Computed values

According to GGA-PBEsol, MnPt2Sn4 in R-3m has a volume of the conventional unit cell (hexagonal axes) of 438.9 Å³, a number of formula units Z of 3 and a volume per atom of 20.90 Å³.

According to r²SCAN, Tl2TiO3 in Pnma has a volume of the conventional unit cell of 464.2 Å³ and a number of atoms in the cell of 24.

At the GGA-PBEsol level, Ga3PAsSb in Cm shows a volume of the conventional unit cell of 282.7 Å³, a number of formula units Z of 2 and a volume per atom of 23.55 Å³.

According to LDA, paraelectric LiNbO3 has a volume of the conventional unit cell (hexagonal axes) of 307.5 Å³ and a number of formula units Z of 6.

According to r²SCAN, Ta4Pd5Pt in Cmmm has a volume of the conventional unit cell of 317.5 Å³ and a number of atoms in the cell of 20.

According to r²SCAN+rVV10, KMoN6 in R-3m has a volume of the conventional unit cell (hexagonal axes) of 367.7 Å³ and a number of atoms in the cell of 24.

At the r²SCAN+rVV10 level, YMgSiH in Pnma shows a volume of the conventional unit cell of 263.2 Å³, a number of atoms in the cell of 16 and a volume per atom of 16.45 Å³.

According to r²SCAN+rVV10, Ni3Cu2Al in P-3m1 has a volume of the conventional unit cell (Z = 2) of 132.2 Å³.

According to r²SCAN, Sr4HfO6 in R-3c has a volume of the conventional unit cell (hexagonal axes) of 1034 Å³, a number of atoms in the cell of 66 and a volume per atom of 15.66 Å³.

At the r²SCAN level, GeAs in C2/m shows a volume of the conventional unit cell of 618.7 Å³ and a number of atoms in the cell of 24.

According to MEAM (force field), Fe5Co2Ni in I4/mmm has a volume of the conventional unit cell of 185.7 Å³ and a number of atoms in the cell of 16.

At the SevenNet-0 (machine-learned potential) level, WRh3 in P63/mmc shows a volume of the conventional unit cell (8 atoms) of 116.1 Å³ and a volume per atom of 14.52 Å³.

According to r²SCAN, BaSi2B2O8 in Pnma has a volume of the conventional unit cell of 607.4 Å³ and a number of formula units Z of 4.

At the GGA-PBEsol level, BaHfRuAs2 in I-4m2 shows a volume of the conventional unit cell of 223.7 Å³, a number of formula units Z of 2 and a volume per atom of 22.37 Å³.

According to MACE-MPA-0 (machine-learned potential), Sc2GaP3 in P-6m2 has a volume of the conventional unit cell (6 atoms) of 111.2 Å³ and a volume per atom of 18.54 Å³.

According to r²SCAN, CePdBi in P63/mmc has a volume of the conventional unit cell of 155.7 Å³ and a number of formula units Z of 2.